Computed values

Q: What does r2SCAN+D4 give for Bi₃O₂S₂Cl [I4mm]?
A: The net magnetic moment μ is 0.0 μB per atom.